First-principles data

Ba₂O₁₆Te₇ (Cm, No. 8) by r2SCAN meta-GGA → net moment m per formula unit 0.00 μ_B
Ca16V15MoO48 (P-1) by r²SCAN+U (remark: the magnetic order is undecided) → M_tot 9.00 μB per formula unit
Zr3AlGe2Si3 (Fdd2) by r2SCAN meta-GGA → net magnetic moment 0.00 μB per formula unit
Al₂FeNiS₅ (C2, No. 5) by r²SCAN+rVV10 → total magnetic moment per formula unit 0.00 μB
Ga₁₆Se₃₁Te₈W (Cm, No. 8) by HSEsol → magnetic moment per formula unit 0.00 μB
MgRhSi (Pnma, No. 62) by r²SCAN+rVV10 → net magnetic moment 0.00 μB/formula unit
Ba₅Bi₃O₁₁ (Amm2, No. 38) by r2SCAN meta-GGA → M_tot 0.00 μB per formula unit
FeV₂ (Fmmm, No. 69) by GGA-PBEsol (remark: another spin order may be lower) → total magnetic moment 0.91 μB per formula unit
MgNa₂S₅Sc₂ (R3m, No. 160) by r²SCAN+rVV10 → M_tot 0.00 μB per formula unit
Ba₃Ge₂O₄ (R3̄m, No. 166) by r²SCAN+rVV10 → net moment m per formula unit 0.00 μ_B
Nb₈Ru₄SnV (I4/mcm, No. 140) by GGA-PBE → magnetic moment per formula unit 0.00 μB
Li3Sr2Bi (R-3m) by r²SCAN+rVV10 → magnetic moment per formula unit 0.00 μB
Co₈NbW₃ (P4̄m2, No. 115) by GGA-PBEsol (remark: another spin order may be lower) → total magnetic moment per formula unit 1.89 μB
europium hexaboride (Pm3̄m, No. 221) by vdW-DF2 → net moment 6.88 μB/formula unit
Be₂CsF₈Hg (C2/m, No. 12) by r2SCAN meta-GGA → magnetic moment 0.00 μB/formula unit
B₄Co₁₉Si₈ (C2, No. 5) by r2SCAN meta-GGA → net magnetic moment 16.04 μB/formula unit